First-principles data

GFN1-xTB (tight binding) gives Ga<sub>7</sub>P<sub>3</sub>As<sub>2</sub>Sb<sub>2</sub> in R3m a minimum optical phonon frequency ω<sub>min</sub> at the Γ point (imaginary modes negative) of 17.07 cm⁻¹. HSE06 hybrid DFT gives MgScZnSn in F-43m a minimum optical phonon frequency ω<sub>min</sub> at the Γ point (imaginary modes negative) of 115.4 cm⁻¹. DFT (PBEsol) predicts that Ba<sub>4</sub>SSe<sub>3</sub> in P4/mmm (with the lattice vectors of Sr<sub>4</sub>SSe<sub>3</sub>) has a minimum optical phonon frequency ω<sub>min</sub> at the Γ point (imaginary modes negative) of 27.27 cm⁻¹. DFT (PBEsol) predicts that Mg<sub>4</sub>Si<sub>3</sub>GeN<sub>8</sub> in P1 (+2.4% strain along the [010] axis, no transverse cell relaxation) has a minimum optical phonon frequency ω<sub>min</sub> at the Γ point (imaginary modes negative) of 185.6 cm⁻¹, a ⟨ε<sub>∞</sub>⟩ of 4.610 and a n<sub>avg</sub> (long-wavelength limit, mean over directions) of 2.147. PET-OMat-S (machine-learned potential) gives Nb<sub>2</sub>PdSi<sub>2</sub> in Immm (-0.75% strain applied along the [100] axis) a minimum optical phonon frequency ω<sub>min</sub> at the Γ point (imaginary modes negative) of 96.17 cm⁻¹. DFT (PBEsol) gives ReO3-type scandium trifluoride a minimum optical phonon frequency ω<sub>min</sub> at the Γ point (imaginary modes negative) of 124.7 cm⁻¹, a ⟨ε<sub>∞</sub>⟩ of 2.254, a n<sub>avg</sub> (long-wavelength limit, mean over directions) of 1.501 and a n<sub>e</sub> − n<sub>o</sub> of 0.000. Measurements on ScF3 (Pm-3m) find a refractive index of 1.401 (at 589 nm). SevenNet-0 (machine-learned potential) gives AgGaO2 in I-42d a minimum optical phonon frequency ω<sub>min</sub> at the Γ point (imaginary modes negative) of 42.37 cm⁻¹. r2SCAN meta-GGA predicts that Al<sub>2</sub>SnSe in I-42d ((110) plane strained biaxially by +2%) has a minimum optical phonon frequency ω<sub>min</sub> at the Γ point (imaginary modes negative) of 73.98 cm⁻¹. MACE-MPA-0 (machine-learned potential) gives Ir<sub>3</sub>Rh<sub>3</sub>Al<sub>2</sub> in Pmmm a minimum optical phonon frequency ω<sub>min</sub> at the Γ point (imaginary modes negative) of 70.28 cm⁻¹. r2SCAN+D3(BJ) predicts that gallium oxychloride (GaOCl) in P2<sub>1</sub>/m has a minimum optical phonon frequency ω<sub>min</sub> at the Γ point (imaginary modes negative) of 54.05 cm⁻¹. GFN1-xTB (tight binding) gives Si in Ia-3 (at 2 GPa) a minimum optical phonon frequency ω<sub>min</sub> at the Γ point (imaginary modes negative) of 137.7 cm⁻¹. PET-OMat-S (machine-learned potential) predicts that VPt3 in Pm-3m (-1% uniaxial strain along [111]) has a minimum optical phonon frequency ω<sub>min</sub> at the Γ point (imaginary modes negative) of 104.8 cm⁻¹. PET-MAD-S 1.6 (machine-learned potential) predicts that Al4AsSbBi2 in P2/m (at 2 GPa) has a minimum optical phonon frequency ω<sub>min</sub> at the Γ point (imaginary modes negative) of 19.83 cm⁻¹. EAM (force field) predicts that FePdCu<sub>2</sub> in P4mm (-1% strain applied along the [100] axis) has a minimum optical phonon frequency ω<sub>min</sub> at the Γ point (imaginary modes negative) of 113.0 cm⁻¹. HSE06 hybrid DFT gives Cd<sub>2</sub>GaBiO<sub>6</sub> in R3 (with the lattice vectors of Cd<sub>2</sub>AlBiO<sub>6</sub>) a minimum optical phonon frequency ω<sub>min</sub> at the Γ point (imaginary modes negative) of 94.40 cm⁻¹. r2SCAN meta-GGA predicts that InAl<sub>2</sub>P<sub>2</sub>As in P3m1 ((10-10) plane strained biaxially by +3%) has a minimum optical phonon frequency ω<sub>min</sub> at the Γ point (imaginary modes negative) of 63.04 cm⁻¹, a Tr(κ<sub>L</sub>)/3 at 300 K of 21.98 W/m-K, a lattice thermal conductivity κ<sub>⊥</sub> (normal to c) at 300 K of 26.69 W/m-K, a κ<sub>L</sub> along the c axis at 300 K of 12.57 W/m-K and an average lattice thermal conductivity of the isotopically pure crystal at 300 K of 22.01 W/m-K. SevenNet-0+D3(BJ) (machine-learned potential) gives chlorine (Cl) in Fmmm (at 2 GPa) (remark: doubtful: it relaxed to a cell whose proportions differ from the given one's by over 8%) a minimum optical phonon frequency ω<sub>min</sub> at the Γ point (imaginary modes negative) of -81.75 cm⁻¹. PET-OMAD-S+D3(BJ) (machine-learned potential) gives InGa5Te3Se3 in Cm a minimum optical phonon frequency ω<sub>min</sub> at the Γ point (imaginary modes negative) of 35.25 cm⁻¹. MACE-MPA-0 (machine-learned potential) gives La<sub>3</sub>As<sub>2</sub>Bi in P-3m1 (with the lattice vectors of Y<sub>3</sub>As<sub>2</sub>Bi) a minimum optical phonon frequency ω<sub>min</sub> at the Γ point (imaginary modes negative) of 87.31 cm⁻¹. PET-MAD-S 1.6 (machine-learned potential) predicts that Ba<sub>3</sub>MgAg<sub>2</sub> in P4/mmm has a minimum optical phonon frequency ω<sub>min</sub> at the Γ point (imaginary modes negative) of 44.79 cm⁻¹. r2SCAN meta-GGA predicts that Sc<sub>4</sub>TiVNi<sub>6</sub> in C2/m (at 15 GPa) has a minimum optical phonon frequency ω<sub>min</sub> at the Γ point (imaginary modes negative) of 50.08 cm⁻¹. DFT (PBEsol) predicts that chalcopyrite copper aluminum telluride ((001) plane strained biaxially by -2.4%) has a minimum optical phonon frequency ω<sub>min</sub> at the Γ point (imaginary modes negative) of 55.66 cm⁻¹. r2SCAN meta-GGA predicts that CoMo3 in Immm (+0.5% uniaxial strain along [001]) has a minimum optical phonon frequency ω<sub>min</sub> at the Γ point (imaginary modes negative) of 154.4 cm⁻¹. EAM (force field) gives PdCu<sub>4</sub> in I4/m a minimum optical phonon frequency ω<sub>min</sub> at the Γ point (imaginary modes negative) of 134.7 cm⁻¹.